Computed values

PdV3S6 (P-1) was studied in r2SCAN, where its stiffness matrix element C24 equals -16.0 GPa, its stiffness matrix element C25 equals -8.9 GPa, its stiffness matrix element C26 equals -4.2 GPa, its stiffness matrix element C34 equals -10.7 GPa, its stiffness matrix element C35 equals -9.8 GPa and its stiffness matrix element C36 equals -0.3 GPa.